{"formula": "Co5Al4Sn", "sg": "P4/mmm", "xc": "MACE-MPA-0 (machine-learned potential)", "unit cell volume [Å³]": 122.4, "number of atoms in the cell": 10, "volume per atom [Å³]": 12.24}